First-principles data

[r2SCAN shifted to the HSE06 gap] Dy1 Ho2 N4 Y1 [P2/m]: long-wavelength index of refraction = 3.02, optical dielectric constant = 9.15, refractive index at 589 nm = 2.95, optical birefringence (λ → ∞) = 0.002, 589 nm birefringence = 0.003, energy at which direct absorption first reaches 1 per micrometre = 1.28 eV